Computed values

compound & symmetry & system & functional & Seebeck coefficient calculated with AMSET at 600 K and a hole concentration of 10¹⁹ cm⁻³ [μV/K] & maximum p-type power factor at 600 K from AMSET [μW/(cm K²)] & AMSET best-axis power factor S²σ at optimal hole doping at 600 K [μW/(cm K²)] & AMSET peak σS² along the most favorable axis divided by σS² along the least favorable axis at equal p-type doping and 600 K & maximum p-type thermoelectric figure of merit at 600 K (assumed κ$_{L}$) \\
\hline
Sr3AsP2 & P-62m & temperature: 600, bands: hse06, carriers: holes, doping: 19 & AMSET without the carriers' screening of phonons (r²SCAN's bands fitted to HSE06's, without spin-orbit coupling) & 383 & 6.3 & 9.3 & 1.9 & 0.31 \\